HSE run on Ta3CN2 (Cm, No. 8) finished: electronic density of states near the Fermi level (within about 0.2 eV) = 0.397 states/eV per atom
r²SCAN run on Ta2WMo2C5 (P3m1) finished: electronic density of states near the Fermi level (within about 0.2 eV) = 0.410 states/eV per atom
r2SCAN+SOC run on Ca2AuGa (010) surface (Amm2, No. 38), 8.2 Å thick finished: electronic density of states near the Fermi level (within about 0.2 eV) = 0.767 states/eV per atom
r²SCAN run on CoNi5 (001) surface (P2/m, No. 10), 12.0 Å thick finished: electronic density of states near the Fermi level (within about 0.2 eV) = 1.047 states/eV per atom, spin polarisation of the electronic states near the Fermi level = -72.11 %, maximum local spin moment = 1.920 Bohr magnetons
GGA-PBEsol run on HfGaAs (P4/nmm, No. 129) finished: electronic density of states near the Fermi level (within about 0.2 eV) = 0.563 states/eV per atom, modulus of rigidity (Hill average) = 47.08 GPa, polycrystalline Young's modulus (Hill) = 124.2 GPa, second-order elastic constant C11 = 188.0 GPa, second-order elastic constant C12 = 109.1 GPa, second-order elastic constant C13 = 69.02 GPa
TM run on barium titanium trisulfide (BaTiS3) (Pm-3m, No. 221) finished: electronic density of states near the Fermi level (within about 0.2 eV) = 0.206 states/eV per atom
GGA-PBEsol run on Ta8Pt (001) surface (Fmmm, No. 69), 13.6 Å thick finished: electronic density of states near the Fermi level (within about 0.2 eV) = 1.000 states/eV per atom
GGA-PBEsol run on Nb2SC MAX phase (P63/mmc) finished: electronic density of states near the Fermi level (within about 0.2 eV) = 0.419 states/eV per atom